F on S's site in CaCu2S2 [P-3m1] (in the growth that favours it most) was studied in r²SCAN with HSE06 band edges, where its defect formation energy at the valence band maximum (q = +1) equals 0.67 eV, its defect formation energy at the valence band maximum (q = 0) equals 2.62 eV and its defect formation energy at the valence band maximum (q = -1) equals 4.15 eV.
Within r2SCAN, the Al₂Rh₃Ta (110) surface [P4/mmm] is found to have a surface energy per unit area of 2.4 J/m².
AlZnFe₇Zr₃ [R3m] was studied in r2SCAN, where its bare plasma frequency ωpl equals 1.24 eV, its root-mean-square Fermi velocity equals 1.49 ×10⁵ m/s, its λ × ρ0 equals 51.9 ×10⁻¹⁶ Ω m², its lowest free-carrier plasma energy equals 1.03 eV, its highest plasma frequency ωp in any direction equals 1.34 eV and its resistivity × MFP along the best axis equals 46.3 ×10⁻¹⁶ Ω m².
Within r2SCAN, Ba3WO6 [P1] is found to have a B/G ratio of 2.54, a vl of 4.53 km s⁻¹, a transverse sound velocity of 2.30 km s⁻¹, a mean acoustic wave velocity of 2.58 km s⁻¹, a ΘD of 303 K and an amorphous limit of the lattice thermal conductivity of 0.79 W/mK.
Cu₂CeNa₂Te₄ [C2/m] was studied in r²SCAN+rVV10, where its G equals 10.2 GPa, its Young's modulus equals 27.5 GPa, its Poisson's coefficient ν equals 0.35, its mass density equals 5.57 g/cm3, its bulk modulus equals 27.8 GPa and its AU equals 1.9.
Within r²SCAN+rVV10, MnGeS3 [P21/c] is found to have an elastic constant C44 of 12.0 GPa, an elastic constant C55 of 9.6 GPa, an elastic constant C66 of 12.8 GPa, an elastic constant C15 of -1.0 GPa, an elastic constant C25 of -1.0 GPa and an elastic constant C35 of -6.2 GPa.
Rb2NpSnTe4 [P2/m] was studied in r²SCAN+rVV10 shifted to the HSE06 gap, where its n∞ equals 3.25, its optical dielectric constant equals 10.6, its index of refraction at 589 nm equals 3.31, its Δn (long-wavelength limit) equals 1.133, its birefringence (λ = 589 nm) equals 0.793 and its threshold energy for direct absorption of 1 per micrometer equals 0.56 eV.
Zn₅AuAg [Imma] was studied in r2SCAN, where its imaginary part of the interband dielectric function at 3 eV equals 13 and its imaginary part of the interband dielectric function at 5 eV equals 3.6.